DFT results

Calculations on Fe6Zn2C (space group No. 123) with DFT-r2SCAN yield a width of hyperbolic range of 0.00 eV and a mean interband ε2 from 800 to 2500 nm of 37.